Computed values

3C-SiC (F-43m) (+2% uniaxial strain along [110]) was studied in PET-MAD-S 1.6 (machine-learned potential), where its strain energy per atom equals 5.139 meV per atom and its axial stress under uniaxial loading (tensile positive) equals 7.988 GPa.
B2NAs (P-4m2) (-1.5% uniaxial strain along [110]) was studied in PET-OMat-S (machine-learned potential), where its strain energy per atom equals 1.809 meV per atom and its axial stress under uniaxial loading (tensile positive) equals -4.068 GPa.
Within PET-OMat-S (machine-learned potential), trigonal Cd3Zn3S5Se (P3m1) (+3% uniaxial strain along [11-20]) is found to have a strain energy per atom of 3.870 meV per atom and an axial stress under uniaxial loading (tensile positive) of 1.713 GPa.
B2NP (P-4m2) (+4.5% uniaxial strain along [001]) was studied in optB88-vdW, where its strain energy per atom equals 24.75 meV per atom and its axial stress under uniaxial loading (tensile positive) equals 19.76 GPa.
ScGaN2 (R-3m) (+2% biaxial strain in the (0001) plane) was studied in PET-OMAD-S (machine-learned potential), where its strain energy per atom equals 12.24 meV per atom and its average in-plane normal stress (+ tensile, − compressive) equals 9.119 GPa.
Within PET-MAD-S 1.6 (machine-learned potential), orthorhombic Sc3CoC4 (Immm) (+4.5% biaxial strain in the (001) plane) is found to have a strain energy per atom of 44.86 meV per atom and an average in-plane normal stress (+ tensile, − compressive) of 13.88 GPa.
Within DFT-PBEsol, InN (+1% uniaxial strain along [0001], other dimensions held) is found to have a strain energy per atom of 1.028 meV per atom and an axial stress under uniaxial loading (tensile positive) of 2.186 GPa.
Within SevenNet-0 (machine-learned potential), NiSi3P4 (I-42m) (-1% biaxial strain in the (001) plane) is found to have a strain energy per atom of 0.681 meV per atom and an average in-plane normal stress (+ tensile, − compressive) of -0.604 GPa.
Within DFT-PBE, HfSi2O6 (C222) (+1% uniaxial strain along [010]) is found to have a strain energy per atom of 0.409 meV per atom and an axial stress under uniaxial loading (tensile positive) of 0.789 GPa.
Within SevenNet-l3i5 (machine-learned potential), hexagonal IrAl3 (P6_3/mmc) (-4.5% biaxial strain in the (0001) plane, other dimensions held) is found to have a strain energy per atom of 94.41 meV per atom and an average in-plane normal stress (+ tensile, − compressive) of -23.90 GPa.
Si2GeSn (P-4m2) (-1% biaxial strain in the (001) plane) was studied in GFN1-xTB (tight binding), where its strain energy per atom equals 1.490 meV per atom and its average in-plane normal stress (+ tensile, − compressive) equals -0.966 GPa.
Within PET-OMAD-S (machine-learned potential), rhombohedral MgZnO2 (R-3m) (-1.5% biaxial strain in the (11-20) plane) is found to have a strain energy per atom of 4.944 meV per atom and an average in-plane normal stress (+ tensile, − compressive) of -5.548 GPa.
cubic VNiSi (F-43m) (+3% biaxial strain in the (111) plane) was studied in MACE-MPA-0 (machine-learned potential), where its strain energy per atom equals 20.63 meV per atom and its average in-plane normal stress (+ tensile, − compressive) equals 7.711 GPa.
fluorite-type NbH2 (Fm-3m) (-1.2% uniaxial strain along [001]) was studied in PET-OMat-S (machine-learned potential), where its strain energy per atom equals 0.687 meV per atom and its axial stress under uniaxial loading (tensile positive) equals -2.123 GPa.
c-BN (+1% biaxial strain in the (001) plane) was studied in PBEsol+D3(BJ), where its strain energy per atom equals 3.179 meV per atom and its average in-plane normal stress (+ tensile, − compressive) equals 8.635 GPa.
Within AM05, GaBP2 (P-4m2) (+2% biaxial strain in the (001) plane) is found to have a strain energy per atom of 8.170 meV per atom and an average in-plane normal stress (+ tensile, − compressive) of 4.151 GPa.